First-principles data

[r2SCAN, harmonic, at constant volume] YTiB4 (P6/mmm): r2SCAN harmonic phonon heat capacity at 298 K = 96.6 J/(mol K)
[harmonic phonons (r2SCAN+U, with PBEsol+U's Born charges)] Li2MoO3 (C2/m): largest imaginary phonon frequency (r2SCAN+U, reported as negative, 0 if none) = 0 1/cm, maximum phonon frequency (r2SCAN+U) = 723 1/cm, ⟨ω_ph⟩ (r2SCAN+U) = 362 1/cm, upper limit over lower limit of the lowest-frequency gap in the r2SCAN+U phonon spectrum (set to 1 without a gap) = 1, r2SCAN+U ZPE = 67.4 meV per atom, phonon entropy at 298 K calculated with r²SCAN+U = 103.2 J/(mol K)
[PBEsol, quasi-harmonic to first order, at constant pressure] Ru2NbAl (Fm-3m): C_p at 300 K (PBEsol) = 91.6 J/(mol K)
[harmonic phonons (r2SCAN+U, with PBEsol+U's Born charges)] ScWO4 (Cmmm): phonon entropy at 298 K calculated with r²SCAN+U = 108.0 J/(mol K), minimum phonon frequency over cell-doubling q-points calculated with r2SCAN+U (negative values indicate imaginary modes) = 55 1/cm, upper limit over lower limit of the lowest-frequency gap in the r2SCAN+U phonon spectrum (set to 1 without a gap) = 1, highest zone-centre mode frequency from r²SCAN+U, neglecting LO–TO splitting = 836 1/cm, largest imaginary phonon frequency (r2SCAN+U, reported as negative, 0 if none) = 0 1/cm, r2SCAN+U frequency of the lowest zone-center optical mode (imaginary reported as negative) = 115 1/cm
[PET-OMAD-S (machine-learned potential)] α-Ca, P = 3 GPa: average linear CTE at 300 K = 15.94 ×10⁻⁶ K⁻¹, Grüneisen γ(300 K) = 1.085, isobaric heat capacity at 300 K = 24.43 J/(mol K), 298.15 K entropy = 38.11 J/(mol K); vs experimental value: Ca (Fm-3m) at ambient pressure: linear thermal expansion coefficient = 22 10⁻⁶/K (below 300 C), Grüneisen parameter = 1.1 (298 K, approximate), heat capacity = 26 J/(mol K) (298 K); Ca (α, Fm-3m) at ambient pressure: standard entropy = 41.42 J/(mol K) (298.15 K)
[DFT (PBEsol)] hcp Ru (P63/mmc): lowest ω_opt(Γ) (< 0 if imaginary) = 196.2 1/cm, average linear CTE at 300 K = 5.826 ×10⁻⁶ K⁻¹, linear thermal expansion coefficient perpendicular to the c axis at 300 K = 5.247 ×10⁻⁶ K⁻¹, c-axis coefficient of thermal expansion (CTE) at 300 K = 6.983 ×10⁻⁶ K⁻¹, Grüneisen γ(300 K) = 2.089, isobaric heat capacity at 300 K = 23.78 J/(mol K); vs experimental value: linear thermal expansion coefficient = 6.4 10⁻⁶/K (hcp), linear thermal expansion coefficient = 6.7 10⁻⁶/K (hcp, in the basal plane, 300 K), linear thermal expansion coefficient = 8.8 10⁻⁶/K (hexagonal, along c, 323 K), heat capacity = 24.1 J/(mol K) (hexagonal, 298 K)
[DFT-LDA] ZrCO4 (I4_1/amd): 298.15 K entropy = 68.52 J/(mol K)
[DFT (PBEsol)] B3 MgSe: average linear CTE at 300 K = 4.792 ×10⁻⁶ K⁻¹, Grüneisen γ(300 K) = 0.474, isobaric heat capacity at 300 K = 46.06 J/(mol K), 298.15 K entropy = 66.18 J/(mol K); vs experimental value: MgSe (rock salt, Fm-3m): heat capacity = 47.98 J/(mol K) (298 K), standard entropy = 62.76 J/(mol K) (298 K)